PBEsol gives monoclinic CuAg$_2$TeS$_3$I in Cm a unit cell volume (16 atoms) of 381.0 Å³ and a volume per atom of 23.81 Å³. PBE gives rhombohedral Cd$_2$SSe in R$\bar{3}$m a unit cell volume (hexagonal axes) of 266.6 Å³, a number of formula units Z of 3 and a volume per atom of 22.22 Å³. r2SCAN+rVV10 gives tetragonal KNiGe in P4/nmm a unit cell volume of 168.4 Å³ and a number of atoms in the cell of 6. PBE+D3(BJ) gives hexagonal CdS a unit cell volume (Z = 2) of 100.9 Å³. LDA predicts that GaAlAsSb in P3m1 has a unit cell volume of 101.0 Å³ and a number of formula units Z of 1. r2SCAN predicts that Hf2W3C5 in P63/mmc has a unit cell volume (20 atoms) of 222.2 Å³. rVV10 predicts that monoclinic HfW$_4$S$_{10}$ in C2/m has a unit cell volume (30 atoms) of 589.4 Å³. r2SCAN predicts that monoclinic KNbWO$_6$ in P2 has a unit cell volume of 609.8 Å³, a number of formula units Z of 5 and a volume per atom of 13.55 Å³. r2SCAN predicts that tetragonal Na$_4$BaO$_3$ in I$\bar{4}$m2 has a unit cell volume of 270.7 Å³, a number of atoms in the cell of 16 and a volume per atom of 16.92 Å³. r2SCAN gives Sc2HfSi3O11 in Pn-3 a unit cell volume of 614.7 Å³ and a number of formula units Z of 4. PBEsol predicts that tetragonal GeSc$_2$Te$_4$ in I$\bar{4}$m2 has a unit cell volume of 389.3 Å³ and a number of atoms in the cell of 14. r2SCAN predicts that Y2PdZn in P4/mmm has a unit cell volume (Z = 1) of 87.92 Å³ and a volume per atom of 21.98 Å³.